First-principles data

formula, space group, theory, volume [Å³/atom]
orthorhombic K2Zn3GaAs4, C222, DFT-r2SCAN, 23.5
hexagonal BaPb2I6, P-62m, r2SCAN+rVV10, 38.2
Ti6NbMo, R-3m, DFT-r2SCAN, 17.0
rhombohedral EuAl2O(BO3)2, R32, DFT-r2SCAN, 13.9